Simulation summary

crystal; space group; system; theory; result
Ta3Pt; Pm-3n, No. 223; -; MS2; average volume per atom 16.9 Å^3/atom
Na3YBr6(10-1) surface; P21/c, No. 14; Br-terminated, with Br beneath; r2SCAN+rVV10; E_surf 0.28 J/m^2